Simulation summary

Formula; Symmetry; System; Functional; Remark; Result
InTlF₆; R3̄; -; TASK; -; average electron effective mass 0.66 mₑ
silicon ditelluride; I4̄; B atom occupying a Si lattice site (B_Si); r2SCAN, against HSE06's band edges; -; "defect acceptor level above the valence band edge 0.83 eV; depth of the deepest CTL from the closest band edge 0.83 eV"
Ag₂AuIn; F4̄3m; -; r2SCAN; -; "reflectance at 450 nm 58 %; reflectance at 550 nm 54 %; reflectance at 633 nm 68 %; reflectance at 650 nm 79 %"
FePd2Se2; Ibam; neutral Pd vacancy, Pd-rich; r2SCAN; -; "unrelaxed defect formation energy 0.39 eV; ΔM_tot 0.5 μB"
Ta₂AgAl₅; P4/mmm; -; PBEsol; -; volume per atom 16.1 Å^3/atom
BeCdSn₂P₄; I4̄; -; r2SCAN; -; "F_vib(50 K) 46 meV per atom; F_vib(100 K) 42 meV per atom; F_vib(200 K) 27 meV per atom; F_vib(298 K) 3 meV per atom; F_vib(600 K) -110 meV per atom; F_vib(1000 K) -319 meV per atom"
BaZnCo₂F₈; P1̄; -; r2SCAN+U; -; mean atomic spin moment of cobalt including its induced spin density 3 μB
MgF₂(101)/Sn(100) interface; -; -; r2SCAN+rVV10; this method failed a lab check: a work of adhesion's change between two substrates; "work of interfacial separation per unit area 0.37 J/m2; work of adhesion (lesser of the work of separation and twice the metal surface energy) 0.37 J/m2; Young's contact angle 112 deg"
Tl₂Hg₃Te₄; C2/c; -; r2SCAN+rVV10; -; "electron effective mass m_n* (density of states) 0.15 mₑ; CB effective density of states at 300 K 1.4e+18 cm⁻³; E_CB2 − E_CB1 0.93 eV; hole effective mass m_h* 0.54 mₑ; density of states effective mass of holes 0.70 mₑ; effective density of states in the valence band at 300 K 1.5e+19 cm⁻³"
Ag₄AlF₇; C2/m; -; r2SCAN; -; "energy above the convex hull 47 meV per atom; cohesive energy (E_coh) 3.80 eV atom⁻¹; density 5.87 g cm⁻³"
GaVO4; Cmcm; Ga vacancy, in the growth that favours it most; r2SCAN with HSE06 band edges; further charges may be stable; "charge-state +2 formation energy (E_F at the VB maximum) 4.74 eV; charge-state +1 formation energy (E_F at the VB maximum) 5.38 eV; charge-state 0 formation energy (E_F at the VB maximum) 6.34 eV; charge-state -1 formation energy (E_F at the VB maximum) 7.71 eV; charge-state -2 formation energy (E_F at the VB maximum) 9.38 eV; charge-state -3 formation energy (E_F at the VB maximum) 11.13 eV"
Y₃Pd₂In₂; Cmmm; -; r2SCAN; -; "per-atom electron population of the occupied Y(4d) states 2.0; occupied Y 4d band centre relative to E_F -2.21 eV; per-atom electron population of the occupied Pd(4d) states 9.3; occupied Pd 4d band centre relative to E_F -3.42 eV; per-atom electron population of the occupied In(5s) states 1.2; occupied In 5s band centre relative to E_F -5.73 eV"
LiAgMoO₄(100) surface; I4̄; d_slab = 10.1 Å; r2SCAN+rVV10; -; surface energy per unit area 0.44 J/m2
La₃Y₁₃O₂₄(211̄) surface; C2; terminated by 3 O, with 6 O beneath, from the bulk band edges; r2SCAN; -; surface IP 5.75 eV
SnV₃O₈; P1; -; HSE06; -; "cutoff MFP giving half of the total lattice thermal conductivity at 300 K by the BTE with the HSE06 hybrid functional 44.5 nm; fractional four-phonon scattering rate Γ_4/Γ_tot of heat-carrying phonons at 300 K from the HSE06 Boltzmann transport equation (BTE) 2.5 %"
PrAg3Se3; P-31m; -; HSE06; -; volume per atom 25.0 Å^3/atom
sodium tetrafluoroaurate; I4/mcm; -; r2SCAN; -; "average atomic basin volume of sodium from Bader analysis 8.3 Å³; average atomic basin volume of gold from Bader analysis 16.8 Å³; average atomic basin volume of fluorine from Bader analysis 14.1 Å³"
cesium sulfamate(102̄) surface; P2₁/c; terminated by a half layer of H, with N, a half layer of H and O beneath; r2SCAN; -; half the trace of the surface stress tensor (tensile positive) 0.1 N/m
Ca₂InIrO₆; P2₁/c; -; r2SCAN shifted to the HSE06 gap; -; "refractive index at 38° from [001] at a wavelength of 589 nm 2.20; refractive index at 589 nm in a direction 33° from the b axis 2.48; n(589 nm) at 31° from the a axis 2.68"
Ni₅PdCu₆; Immm; -; r2SCAN; -; "principal EFG component V_zz at the Pd site -2.47 ×10²¹ V/m²; asymmetry parameter of the electric field gradient at Pd 0.50; Pd quadrupolar coupling magnitude 39.4 MHz; highest zero-field quadrupole resonance frequency of the Pd nuclei 11.3 MHz"
In2Te2Se; Cc; (010) surface; r2SCAN+rVV10; -; surface IP 5.53 eV
CuFeBr₂I₂; P1; biaxially strained by +1% in the (001) plane; GW (G0W0 from r2SCAN); -; calculated E_gap 1.96 eV
RbCoAsO₄; R3̄; -; r2SCAN+U; -; volume per atom 15.8 Å^3/atom
P-3m1 MgCl2(0001) on Pn-3m Cu2O(111); -; -; r2SCAN+rVV10 with HSE06 band edges; -; "ΔE_v (MgCl₂ relative to Cu₂O) -3.75 eV; ΔE_c (MgCl₂ relative to Cu₂O) 1.30 eV"